First-principles data

compound, space group, method, remark, result
Cu17 Fe4 Pd7, #123, DFT (PBE), another spin order may be lower, total magnetic moment 12.24 μB/formula unit
Na3MoO4Cl, P4/nmm, r2SCAN meta-GGA, -, total spin moment per formula unit 0.00 μB